DFT results

- FrCdCl₃ (francium cadmium chloride) (Pm-3m, #221), [110], [001] shear strain component = +1.5%: r2SCAN meta-GGA lowest ω_opt(Γ) (< 0 if imaginary) 48.96 cm⁻¹, average high-frequency dielectric constant 3.281, isotropically averaged refractive index n(λ → ∞) 1.811
- BiSc₃(BO₃)₄ (R32, #155): r2SCAN meta-GGA V/N 11.0 A^3/atom
- Mg₃Zn₄Se₇ (magnesium zinc selenide) (R3, #146): r2SCAN meta-GGA lowest ω_opt(Γ) (< 0 if imaginary) 71.21 cm⁻¹
- V4MoS8 (P63/mmc): r2SCAN meta-GGA Bader volume averaged over Mo sites 13.5 Å^3, Bader volume averaged over V sites 9.3 Å^3, Bader volume averaged over S sites 20.7 Å^3
- CaBiO(CO₃)F (Pcca, #54): r2SCAN meta-GGA net magnetization 0.00 Bohr magnetons per atom
- intermetallic Hf₄RhCu (P4/mmm, #123), V_Hf⁰ defect (next to 4 Cu and 9 Hf), calculated in a cell of 24 atoms: HSE06 hybrid DFT DOS near EF (about ±0.4 eV) 0.650 states/eV per atom
- ScW₂C₃ (scandium tungsten carbide) (P6₃/mmc, #194), (0001) facet: r2SCAN meta-GGA vacuum work function 2.95 eV
- Bi₂InRhO₆ (bismuth indium rhodium oxide) (P2₁/c, #14): r2SCAN meta-GGA enthalpy of formation -1.29 eV atom⁻¹
- intermetallic TiAg₆Al₅ (Cmmm, #65), +1% (001) biaxial strain: SevenNet-0 (machine-learned potential) strain energy 0.730 meV/atom, ⟨σ∥⟩ (tension positive) 0.673 GPa
- HfTi₂Te₆ (hafnium titanium telluride) (P-31m, #162), -3% equibiaxial strain in (0001), other strain components zero: DFT-LDA computed bandgap 0.00 eV
- intermetallic Ca₂Pt₄InSn₃ (P-4m2, #115): r2SCAN meta-GGA zz component of the Ca electric-field-gradient tensor in its principal axis system 0.74 ×10²¹ V/m², asymmetry parameter of the electric field gradient at Ca 0.23, unsigned quadrupole coupling constant (QCC) of Ca 0.733 MHz, highest nuclear quadrupole resonance frequency of calcium 0.156 MHz, zz component of the In electric-field-gradient tensor in its principal axis system -4.10 ×10²¹ V/m², asymmetry parameter of the electric field gradient at In 0.00
- Ag2AuIn2Sb2 (P-1): vdW-DF-C09 computed bandgap 0.00 eV